Calculations on K2ScCrO4 (space group P2/m, no. 10) with r2SCAN+U shifted to the HSE06 gap yield an E_onset (direct absorption, α = 1/μm) of 5.04 eV, a computed E_onset − E_g of 0.42 eV, an E_onset (direct absorption, α = 10/μm) of 5.38 eV, a direct optical absorption coefficient α at λ = 589 nm of 0.00 per μm and an ideal solar cell efficiency for a 0.5 μm thick absorber with direct absorption only of 0.0 %. With DFT-PBEsol, we obtain for LaNbGe (space group P4/nmm, no. 129) a ρλ perpendicular to the c-axis of 19.20 10⁻¹⁶ Ω m², a ρλ along the c-axis of 30.73 10⁻¹⁶ Ω m² and a ν_VRH of 0.396. With DFT (r2SCAN), we obtain for CeAu2ZnGe (space group I4mm) a magnetic moment per atom of 0.00 μ_B/atom. With PET-OMat-S (machine-learned potential), we obtain for Mg3Zn5S5Te3 (space group P3m1) a shear modulus (VRH average) of 20.49 GPa, a Young's modulus (Voigt–Reuss–Hill average) of 54.09 GPa, an elastic tensor component C11 of 78.73 GPa, an elastic tensor component C12 of 36.54 GPa, an elastic tensor component C13 of 31.19 GPa and an elastic tensor component C33 of 95.16 GPa. With DFT (r2SCAN), we obtain for Sr4AgF10 (space group R-3m) a magnetic moment per atom of 0.07 μ_B/atom. With TASK, we obtain for Bi2Te3-type In2Te3 a N(E) within ~0.2 eV of E_F of 0.169 states/eV per atom. Calculations on CsPdCl3 (space group Ibam, no. 72) with r2SCAN+rVV10 yield a bulk-to-shear modulus ratio of 2.45, a longitudinal elastic wave velocity (v_l) of 2.62 km s⁻¹, a transverse sound velocity of 1.35 km s⁻¹, a Debye velocity of 1.51 km s⁻¹, a θ_Debye of 145 K and a minimum lattice thermal conductivity of 0.31 W m-1 K-1. With G0W0 from r2SCAN, we obtain for Li2MnWO6 (space group R3, no. 146) (start: r²SCAN) a G₀W₀(r²SCAN) bandgap of 2.46 eV, a minimum spin-conserving direct band gap (r2SCAN+G0W0) of 2.50 eV, a CBM spin splitting (G0W0, r²SCAN starting point) of 0.00 eV and a quasiparticle spin splitting of the VB edge in r²SCAN-based G_0W_0 of 0.00 eV. Calculations on CoIr3 (space group Cmmm, no. 65) with hybrid DFT (HSE06) yield a computed band gap of 0.00 eV. Calculations on Sr5Ti5O13 (space group P-1) with r2SCAN+U yield a rigidity modulus of 72.5 GPa, an elastic modulus (E) of 184 GPa, a ν of 0.27, a mass density of 4.85 g cm⁻³, an incompressibility K of 131 GPa and a universal anisotropic index of 0.21. Calculations on Ba2InF7 (space group P2_1/c, no. 14) with DFT (r2SCAN) yield a b-axis electron effective mass of 0.60 m0, an effective electron mass at 9° to the a direction of 0.62 m0 and an electron effective mass in a direction tilted 9 degrees from the perpendicular to the ab plane of 0.66 m0. With DFT (r2SCAN), we obtain for Ti7In5 (space group C2/m, no. 12) an average QTAIM atomic volume of Ti of 15.0 Å^3 and an average QTAIM atomic volume of In of 25.1 Å^3. With r2SCAN+U, we obtain for LaCuFeO4(O2) (space group P1, no. 1) a maximum integrated spin magnetization within an atomic sphere of 3.76 Bohr magnetons. With r2SCAN+U shifted to the HSE06 gap, we obtain for Mn2PaNbO8 (space group P1, no. 1) a refractive index n (λ → ∞) of 2.37, an electronic dielectric constant of 5.61, a n at 589 nm of 2.47, a Δn(λ → ∞) of 0.174, a Δn at 589 nm of 0.198 and an Abbe number V_d of 18. With DFT (r2SCAN), we obtain for PaRuAsH (space group P4/nmm, no. 129) a reflectivity (450 nm) of 53 %, a reflectivity (550 nm) of 47 %, a reflectivity (633 nm) of 47 % and a reflectivity (650 nm) of 48 %. With DFT (r2SCAN), we obtain for Ba2MgAg (space group Amm2, no. 38) a magnetic polarization J of 0.009 T and a DOS spin polarization at E_F of -2 %.